First-principles data

1. Cs2CuMnBr6 in P4/nmm: r²SCAN+U+rVV10 μ_Cu -0.41 Bohr magnetons, μ_Mn 4.37 Bohr magnetons
2. MgNi4CoO8 in P-1: r²SCAN+U μ_Co -1.03 Bohr magnetons
3. C12H32CuF2N4O4 in P-1: r²SCAN+rVV10 μ_Cu 0.59 Bohr magnetons
4. NaInNpBr6 in P-31c: r²SCAN+rVV10 μ_Np 3.01 Bohr magnetons, μ_Br -0.03 Bohr magnetons
5. Ni3Pt in P6_3/mmc: r2SCAN μ_Ni 0.88 Bohr magnetons, μ_Pt 0.37 Bohr magnetons
6. Cs2TlUCl8 in P2/m: r²SCAN+U μ_U 1.12 Bohr magnetons
7. V3Rh3Ir2 in Immm: r2SCAN μ_Ir -0.06 Bohr magnetons
8. Heusler Rh2MnSn in Fm-3m: r2SCAN μ_Rh 0.52 Bohr magnetons, μ_Mn 4.01 Bohr magnetons